Q: What does r2SCAN give for hexagonal CoSb2Zr6 (space group P-62m, No. 189)?
A: The density is 7.38 g/cm³, the energy above competing phases is -34 meV/atom, the cohesive energy is 5.49 eV/atom and the states at Fermi level is 0.66 per eV per atom.

Task: estimate the r2SCAN result for an IrGe/AlN(10-10) stack.
Answer: interface energy 2.17 J/m²

Task: estimate the r2SCAN result for the orthorhombic AlNbPt (011) surface (space group Cmcm, No. 63).
Answer: surface energy 2.31 J/m2

Q: What does r2SCAN give for tetragonal Co4FeIr (space group P4/mmm, No. 123)?
A: The nearest neighbours (Co–Co) is 2.44 Å, the nearest neighbours (Fe–Co) is 2.46 Å and the nearest neighbours (Co–Ir) is 2.57 Å.

Q: What does r2SCAN give for Ca2Ni3Sn5 (space group Cmc21)?
A: The volume is 20.2 Å³/atom.

Q: What does r²SCAN+rVV10 give for orthorhombic GdO4Rb5 (space group Pmmn, No. 59)?
A: The energy of formation is -1.82 eV/atom.

Q: What does r²SCAN+rVV10 give for monoclinic C7H17NaO10 (space group P21, No. 4)?
A: The shear modulus is 10.0 GPa, the Young's modulus is 26.4 GPa, the Poisson ratio is 0.32, the density is 1.69 g/cm³, the hydrostatic bulk modulus is 23.9 GPa and the universal anisotropy index is 2.8.

Q: What does r2SCAN give for YPtAl4Ge2 (space group R-3m)?
A: The interband ε2 (0.5 eV) is 10, the interband ε2 (0.75 eV) is 18, the interband ε2 (1 eV) is 17, the interband ε2 (1.25 eV) is 12, the interband ε2 (1.5 eV) is 14 and the interband ε2 (2 eV) is 24.

Task: estimate the r2SCAN result for rhombohedral C4Cd3O12Pb (space group R32, No. 155).
Answer: electron density of states mass 4.2 m_e, effective density of conduction states at 300 K 2.1e+20 per cm³, distance to the next conduction band 0.76 eV, hole mass 2.2 m_e, hole density of states mass 2.3 m_e and effective density of valence states at 300 K 8.5e+19 per cm³

Task: estimate the r2SCAN result for cubic AgCs2F6Pb (space group Fm-3m, No. 225).
Answer: rms displacement along one axis at 298 K (Cs) 0.149 Å, rms displacement along one axis at 298 K (Ag) 0.106 Å, rms displacement along one axis at 298 K (Pb) 0.109 Å and rms displacement along one axis at 298 K (F) 0.174 Å

Q: What does r2SCAN give for orthorhombic Ba3BrH5 (space group Cmcm, No. 63)?
A: The volume is 21.1 Å³/atom.

Task: estimate the r²SCAN+rVV10 shifted to the HSE06 gap result for monoclinic Ba3ErSb3 (space group C2/c, No. 15) (remark: 4f levels left out).
Answer: calculated onset above band gap 0.29 eV, onset of direct absorption at 10 per μm 1.61 eV, direct absorption at 589 nm 28 per μm and efficiency of an ideal solar cell 0.5 μm thick by direct absorption 18.0 %